According to r²SCAN+rVV10, Cs2Sc2PaSe6 (space group C2/m, no. 12) has a magnetic moment of 0.09 μB/atom.
According to HSE06 with spin–orbit coupling, CaAg2GeSe4 (space group I222) has a undoped carriers of each sign (300 K) of 2.2e+13 per cm³, a undoped carriers of each sign (600 K) of 3.3e+16 per cm³ and a undoped carriers of each sign (900 K) of 5.4e+17 per cm³.
At the vdW-DF-C09 level, LuSe5 (space group Cmcm, no. 63) (at a pressure of 1.5 GPa) shows a density of states within about 0.4 eV of the Fermi level of 0.478 states/eV per atom.
At the DFT-LDA level, Nb3Se2Te4 (space group P3m1) (at 4 GPa) shows a density of states within about 0.2 eV of the Fermi level of 0.932 states/eV per atom.
At the GGA-PBEsol level, Co5Ge (space group P-3m1, no. 164) shows a density of states within about 0.2 eV of the Fermi level of 1.420 states/eV per atom, a spin polarisation near the Fermi level of -66.16 % and a largest spin moment on one atom of 1.666 μB.
At the HSE06 hybrid DFT level, an O_i center in Li5TaO5 (space group C2/m, no. 12) shows a transition level above valence band (+2/+1) of 0.92 eV, a transition level below conduction band (+2/+1) of 4.44 eV, a transition level above valence band (+1/0) of 1.11 eV, a transition level below conduction band (+1/0) of 4.26 eV, a transition level above valence band (0/-1) of 1.55 eV and a transition level below conduction band (0/-1) of 3.82 eV.
According to r2SCAN meta-GGA, Au6GeBi2 (space group P-3m1, no. 164) has a unscreened plasma energy of free electrons of 5.42 eV, a least unscreened plasma energy over polarisations of 5.29 eV, a lowest plasmon of 11.10 eV, a plasmonic quality −ε1/ε2 at 633 nm of 0.32, a sunlight absorbed by an opaque piece of 32 % and a daylight through a 10 nm film of 16 %.
According to r²SCAN shifted to the HSE06 gap, KTl2F7 (space group Cmmm, no. 65) has a refractive index at long wavelengths of 1.58, an electronic permittivity of 2.48, a refractive index at 589 nm of 1.60, a birefringence at long wavelengths of 0.027, a birefringence at 589 nm of 0.033 and a Abbe number of 33.
According to r2SCAN meta-GGA, Zr5Ni4P4 (space group I4/m, no. 87) has a mean interband ε2 from 800 to 2500 nm of 34.
According to r²SCAN+SOC, Bi on a lattice site in Al (aluminium) (space group I4/mmm) (1 in 36) has a density of states within about 0.4 eV of the Fermi level of 0.368 states/eV per atom.
At the B3LYP level, L12 TmPt3 shows a lattice constant a of 4.126 Å. In experiments on TmPt3 (Pm-3m), a = 4.042 Å (ordered Cu3Au type).
According to r²SCAN+U, Ag2CuCoO4 (space group P2/m, no. 10) has an elastic constant (C44) of 15.4 GPa, an elastic constant (C55) of 15.6 GPa, an elastic constant (C66) of 85.0 GPa, an elastic constant (C15) of 0.9 GPa, an elastic constant (C25) of -0.5 GPa and an elastic constant (C35) of 0.0 GPa.
At the r²SCAN+rVV10 with HSE06 band edges level, I-42d CuGaSe2(101) on R3m BaTiO3(11-20), fit 2 shows a valence offset (film less substrate) of 2.44 eV and a conduction offset (film less substrate) of 0.133 eV.
At the r2SCAN meta-GGA level, NaBa2ReN4 (space group P2_1/m, no. 11) shows an energy above hull of 0.0 meV/atom, a cohesive energy of 4.91 eV/atom, a density of 6.13 g/cm³ and a formation energy with spin-orbit coupling of -0.920 eV/atom.
At the r2SCAN meta-GGA level, BaNiAl4 (space group Cmcm, no. 63) shows a mean Bader basin volume (Ba) of 24.4 Å³, a mean Bader basin volume (Ni) of 27.3 Å³ and a mean Bader basin volume (Al) of 17.3 Å³.
According to r²SCAN+rVV10, C13H13ClN2O2 (space group P2_1, no. 4) has an electron density of states mass of 6.0 m_e, an effective density of conduction states at 300 K of 3.7e+20 per cm³, a distance to the next conduction band of 0.01 eV, a hole mass of 14 m_e, a hole density of states mass of 7.9 m_e and an effective density of valence states at 300 K of 5.5e+20 per cm³.